Simulation summary

| formula | symmetry | theory | result |
|---|---|---|---|
| Ir3PtGa4 | P4/mmm | DFT-PBEsol | unit-cell volume 112.2 Å³; number of formula units Z 1; volume per atom 14.02 Å³ |
| Na3SrEu2Sb3 | Amm2 | r2SCAN+rVV10 | unit cell volume (18 atoms) 549.5 Å³; volume per atom 30.53 Å³ |